DFT results

Compound	Space group	Functional	Remark	Result
rhombohedral HfInS2	R-3m, no. 166	MS1	-	unit cell volume (hexagonal axes, Z = 3) 298.0 Å³
Ca3BiP	C2/c	r²SCAN+rVV10	-	cell volume (Z = 8) 1250 Å³
orthorhombic ZnSnN2	Pna21, no. 33	DFT-r2SCAN	-	cell volume (16 atoms) 215.8 Å³
triclinic Zn2InMg	P-1, no. 2	DFT-PBEsol	doubtful: it relaxed to a cell whose proportions differ from the given one's by over 8%	unit cell volume (Z = 1) 74.34 Å³; volume per atom 18.58 Å³